Simulation summary

Within r²SCAN+U, Rb₂KUCl₆ (C2/m) is found to have a K quadrupolar coupling constant C_Q (absolute value) of 1.03 MHz and a highest NQR transition frequency for K of 0.519 MHz.
Within r²SCAN, CaTaNb₂O₈ (Cmmm) is found to have a Ta quadrupolar coupling constant C_Q (absolute value) of 884 MHz, an electric field gradient V_zz at Nb of 6.97 ×10²¹ V/m², a niobium electric field gradient (EFG) asymmetry parameter of 0.41, a Nb quadrupolar coupling constant C_Q (absolute value) of 54.0 MHz and a highest NQR transition frequency for Nb of 8.87 MHz.
TaNb₂VSe₈ (R3m) was studied in r²SCAN+rVV10, where its V quadrupolar coupling constant C_Q (absolute value) equals 7.87 MHz and its highest NQR transition frequency for V equals 1.69 MHz.
Sr₂MgIr₄Sb₃ (P4̄m2) was studied in r²SCAN, where its Mg quadrupolar coupling constant C_Q (absolute value) equals 1.19 MHz and its highest NQR transition frequency for Mg equals 0.358 MHz.
Within r²SCAN, MgZnAl₂ (I4/mmm) is found to have a Zn quadrupolar coupling constant C_Q (absolute value) of 1.36 MHz, a highest NQR transition frequency for Zn of 0.409 MHz, an electric field gradient V_zz at Al of 0.52 ×10²¹ V/m², an aluminum electric field gradient (EFG) asymmetry parameter of 0.00, an Al quadrupolar coupling constant C_Q (absolute value) of 1.83 MHz and a highest NQR transition frequency for Al of 0.550 MHz.
KNdS₂ (R3̄m) was studied in r²SCAN+rVV10, where its S quadrupolar coupling constant C_Q (absolute value) equals 0.150 MHz and its highest NQR transition frequency for S equals 0.075 MHz.
LiAlS₃O₆Cl₄ (Pnma) was studied in r²SCAN+rVV10, where its Al quadrupolar coupling constant C_Q (absolute value) equals 1.56 MHz and its highest NQR transition frequency for Al equals 0.453 MHz.
Within r²SCAN+rVV10, C14H20ClIrN2S (P-1) is found to have a Cl quadrupolar coupling constant C_Q (absolute value) of 24.5 MHz and a highest NQR transition frequency for Cl of 12.3 MHz.
Within r²SCAN, ErBi₂O₄Cl (P4/mmm) is found to have an O quadrupolar coupling constant C_Q (absolute value) of 3.87 MHz and a highest NQR transition frequency for O of 1.03 MHz.
Within r²SCAN+rVV10, La4GeAs2 (I-42d) is found to have a Ge quadrupolar coupling constant C_Q (absolute value) of 12.2 MHz, a highest NQR transition frequency for Ge of 2.03 MHz, an electric field gradient V_zz at As of 5.58 ×10²¹ V/m², an arsenic electric field gradient (EFG) asymmetry parameter of 0.22, an As quadrupolar coupling constant C_Q (absolute value) of 41.9 MHz and a highest NQR transition frequency for As of 21.1 MHz.
Within r²SCAN, Sr₂Ru₂Ga₂C (C2/m) is found to have a Ru quadrupolar coupling constant C_Q (absolute value) of 62.1 MHz, a highest NQR transition frequency for Ru of 18.3 MHz, an electric field gradient V_zz at Ga of 7.73 ×10²¹ V/m², a gallium electric field gradient (EFG) asymmetry parameter of 0.80, a Ga quadrupolar coupling constant C_Q (absolute value) of 32.0 MHz and a highest NQR transition frequency for Ga of 17.6 MHz.
Within r²SCAN, CaGa2Ge2 (P-3m1) is found to have a Ga quadrupolar coupling constant C_Q (absolute value) of 13.2 MHz, a highest NQR transition frequency for Ga of 6.59 MHz, an electric field gradient V_zz at Ge of -1.77 ×10²¹ V/m², a germanium electric field gradient (EFG) asymmetry parameter of 0.00, a Ge quadrupolar coupling constant C_Q (absolute value) of 8.40 MHz and a highest NQR transition frequency for Ge of 1.40 MHz.
NaCaAsO₄ (Pnma) was studied in r²SCAN, where its Ca quadrupolar coupling constant C_Q (absolute value) equals 2.87 MHz, its highest NQR transition frequency for Ca equals 0.616 MHz, its electric field gradient V_zz at As equals -3.16 ×10²¹ V/m², its arsenic electric field gradient (EFG) asymmetry parameter equals 0.80, its As quadrupolar coupling constant C_Q (absolute value) equals 23.8 MHz and its highest NQR transition frequency for As equals 13.1 MHz.
Within r²SCAN+U, Sr₂InMoO₆ (I4/mmm) is found to have an In quadrupolar coupling constant C_Q (absolute value) of 57.0 MHz, a highest NQR transition frequency for In of 9.50 MHz, an electric field gradient V_zz at Mo of 6.68 ×10²¹ V/m², a molybdenum electric field gradient (EFG) asymmetry parameter of 0.00, a Mo quadrupolar coupling constant C_Q (absolute value) of 3.55 MHz and a highest NQR transition frequency for Mo of 1.07 MHz.
IrPd₂In₄ (I4/mmm) was studied in r²SCAN, where its In quadrupolar coupling constant C_Q (absolute value) equals 299 MHz and its highest NQR transition frequency for In equals 48.3 MHz.
CsMnI₂Cl (P4/mmm) was studied in r²SCAN+U+rVV10, where its Mn quadrupolar coupling constant C_Q (absolute value) equals 23.2 MHz, its highest NQR transition frequency for Mn equals 6.96 MHz, its electric field gradient V_zz at I equals 31.9 ×10²¹ V/m², its iodine electric field gradient (EFG) asymmetry parameter equals 0.18, its I quadrupolar coupling constant C_Q (absolute value) equals 531 MHz and its highest NQR transition frequency for I equals 158 MHz.
Y₃CuGa₃Ge₂ (P6̄2m) was studied in r²SCAN, where its Ge quadrupolar coupling constant C_Q (absolute value) equals 55.6 MHz and its highest NQR transition frequency for Ge equals 9.27 MHz.
Ba₂Pt₄CuAs₃ (P4̄m2) was studied in r²SCAN, where its Cu quadrupolar coupling constant C_Q (absolute value) equals 11.8 MHz and its highest NQR transition frequency for Cu equals 5.91 MHz.
Na2Cr2SnSe6 (C2/m) was studied in r²SCAN, where its Cr quadrupolar coupling constant C_Q (absolute value) equals 1.20 MHz, its highest NQR transition frequency for Cr equals 0.609 MHz, its electric field gradient V_zz at Sn equals -4.74 ×10²¹ V/m² and its tin electric field gradient (EFG) asymmetry parameter equals 0.13.
Within r²SCAN, BaCaSn2O6 (Pmn21) is found to have a Ca quadrupolar coupling constant C_Q (absolute value) of 1.49 MHz, a highest NQR transition frequency for Ca of 0.316 MHz, an electric field gradient V_zz at Sn of 1.49 ×10²¹ V/m² and a tin electric field gradient (EFG) asymmetry parameter of 0.45.
Within r²SCAN+rVV10, LaBr₂Cl (P2₁/m) is found to have a Cl quadrupolar coupling constant C_Q (absolute value) of 8.97 MHz and a highest NQR transition frequency for Cl of 4.63 MHz.
Within r²SCAN+U+rVV10, double perovskite Cs₂NaFeCl₆ is found to have a Cl quadrupolar coupling constant C_Q (absolute value) of 21.9 MHz and a highest NQR transition frequency for Cl of 10.9 MHz.
CaPt₂ZnAl (I4̄m2) was studied in r²SCAN, where its Zn quadrupolar coupling constant C_Q (absolute value) equals 3.50 MHz, its highest NQR transition frequency for Zn equals 1.05 MHz, its electric field gradient V_zz at Al equals -0.32 ×10²¹ V/m², its aluminum electric field gradient (EFG) asymmetry parameter equals 0.00, its Al quadrupolar coupling constant C_Q (absolute value) equals 1.14 MHz and its highest NQR transition frequency for Al equals 0.343 MHz.
Within r²SCAN, Ba₆Ga₂O (P2₁/c) is found to have an O quadrupolar coupling constant C_Q (absolute value) of 0.242 MHz and a highest NQR transition frequency for O of 0.070 MHz.